DFT results

crystal	space group	system	method	remark	result
MgFeGa	I4mm	-	DFT-PBEsol	not the ground state	K<sub>0</sub> 71 GPa
F-43m ZnS(111)A on P-3m1 La2O3(0001)	-	-	r2SCAN+rVV10	-	interface separation energy 1.25 J/m2; closest atomic contact across the interface 2.03 Å; potential step due to the interface dipole 1.07 eV
CaPd<sub>3</sub>Al<sub>2</sub>	P6/mmm	-	DFT (r2SCAN)	-	ρλ figure of merit along the worst transport axis 53.0 ×10⁻¹⁶ Ω m²
V<sub>6</sub>O<sub>5</sub>F<sub>19</sub>	P1	-	r2SCAN+U+rVV10 shifted to the HSE06 gap	-	energy at which direct absorption first reaches 1 per micrometre 4.03 eV; calculated blueshift of the absorption onset from the bandgap 0.47 eV; energy at which direct absorption first reaches 10 per micrometre 4.09 eV; coefficient of direct absorption for 589 nm light 0.00 per μm; theoretical maximum power conversion efficiency of a 0.5 μm thick solar cell from direct absorption 0.1 %
ZrCo<sub>3</sub>Ga<sub>2</sub>	P-3m1	-	DFT (r2SCAN)	-	V<sub>zz</sub>(Zr) -1.01 ×10²¹ V/m²; Zr quadrupolar asymmetry parameter η<sub>Q</sub> 0.20; Zr quadrupolar coupling magnitude 4.30 MHz; highest zero-field quadrupole resonance frequency of the Zr nuclei 1.28 MHz
ZnAl<sub>2</sub>	I4/mmm	-	DFT (r2SCAN)	-	ΔH<sub>f</sub> 0.0 eV per atom
BiZnO2F	P21/m	-	r2SCAN+rVV10	-	elastic modulus c<sub>44</sub> 81.7 GPa; elastic modulus c<sub>55</sub> 18.2 GPa; elastic modulus c<sub>66</sub> 25.5 GPa; elastic modulus c<sub>15</sub> -7.0 GPa; elastic modulus c<sub>25</sub> -6.4 GPa; elastic modulus c<sub>35</sub> -9.3 GPa
SrLaAu<sub>4</sub>	Immm	-	DFT (r2SCAN)	-	V<sub>zz</sub>(Sr) -2.21 ×10²¹ V/m²; Sr quadrupolar asymmetry parameter η<sub>Q</sub> 0.76; Sr quadrupolar coupling magnitude 16.3 MHz; highest zero-field quadrupole resonance frequency of the Sr nuclei 2.59 MHz; V<sub>zz</sub>(La) -5.53 ×10²¹ V/m²
Hf<sub>2</sub>TiNi<sub>2</sub>Pd<sub>2</sub>As<sub>4</sub>	Pm	-	DFT (r2SCAN)	-	Hf 5d partial density of states at the Fermi level per eV per Hf atom 0.18; Ti 3d partial density of states at the Fermi level per eV per Ti atom 0.47; Ni 3d partial density of states at the Fermi level per eV per Ni atom 0.13; Pd 4d partial density of states at the Fermi level per eV per Pd atom 0.060; As 4s partial density of states at the Fermi level per eV per As atom 0.004; As 4p partial density of states at the Fermi level per eV per As atom 0.057
Sc<sub>2</sub>(CN<sub>2</sub>)<sub>3</sub>	R-3c	Hf atom occupying a Sc lattice site, reservoirs: phases into which the host would decompose	r2SCAN with HSE06 band edges	further charges may be stable	energy of formation for net charge +1 with the electron chemical potential at the VBM -2.02 eV; energy of formation for net charge -1 with the electron chemical potential at the VBM 5.65 eV
monoclinic HfO<sub>2</sub>	P2<sub>1</sub>/c	Ti atom occupying a Hf lattice site neighboring an Al atom occupying a Hf lattice site	PBE0	-	(0/1−) thermodynamic transition level above the valence band edge 1.25 eV; (1−/2−) thermodynamic transition level above the valence band edge 4.37 eV; (2−/3−) thermodynamic transition level above the valence band edge 5.78 eV
Co-Fe-Al-B metallic glass (35 at.% Fe, 10 at.% Al and 10 at.% B, balance Co)	-	-	DFT (r2SCAN)	a learned potential made the glass; this method failed its lab check	κ<sub>ph</sub> at 300 K 0.90 W/m·K
normal spinel MgIn<sub>2</sub>O<sub>4</sub>	-	-	DFT (r2SCAN)	-	atomic volume 13 Å^3/atom
WHfS4	P-6m2	-	DFT (LDA)	-	lowest zone-center optical phonon frequency (negative if imaginary) 23.85 cm^-1
Ca<sub>2</sub>Cu<sub>2</sub>Ag	P4/mbm	-	DFT (r2SCAN)	-	ε<sub>1</sub> at 633 nm -12; Im(ε) at 633 nm 7.8
MgTe<sub>2</sub>O<sub>5</sub>	Pbcn	Fe atom occupying a Mg lattice site	r2SCAN with HSE06 band edges	further charges may be stable	N<sub>unpaired</sub> (q = +1) 5; N<sub>unpaired</sub> (q = 0) 4